Simulation summary

r2SCAN run on Ba5Zr2P3 [Imma] finished: cell volume = 1541 Å³, number of atoms in the cell = 40, volume per atom = 38.53 Å³
MACE-MPA-0 (machine-learned potential) run on GaSiGe2 [P2] finished: volume of the conventional unit cell (Z = 1) = 72.94 Å³
LDA run on KMgBO3 [P63/mmc] finished: cell volume V = 127.8 Å³, number of atoms in the cell = 12, volume per atom = 10.65 Å³
SevenNet-0 (machine-learned potential) run on CsGaO2 [C2/m] finished: unit cell volume (8 atoms) = 123.6 Å³
LDA run on KYIn2Cl6 [R3] (remark: doubtful: it relaxed to a cell whose proportions differ from the given one's by over 8%) finished: cell volume (hexagonal axes) = 859.2 Å³, number of formula units Z = 3
PBEsol run on intermetallic Pt₅Zn₃ [Cmmm, #65] finished: unit cell volume (Z = 2) = 229.0 Å³
PBE run on Si₃C₂ [Cm, #8] finished: volume of the unit cell = 240.2 Å³, number of atoms in the cell = 20
r2SCAN run on potassium copper ruthenium selenide KCu₃RuSe₄ [P2, #3] finished: volume of the unit cell = 219.4 Å³, number of formula units Z = 1